First-principles data

Formula & Space group & Functional & Electron density-of-states effective mass [m_0] & Electron effective density of states (Nc) at room temperature [cm⁻³] & Energy distance from the lowest conduction band to the next [eV] & Hole eff. mass [m_0] & Valence band DOS mass [m_0] & Effective density of states for holes at room temperature [cm⁻³] \\
\hline
W2MoSe6 & P-6m2 & r²SCAN+rVV10 & 2.5 & 9.8e+19 & 0.22 & 0.98 & 0.94 & 2.3e+19 \\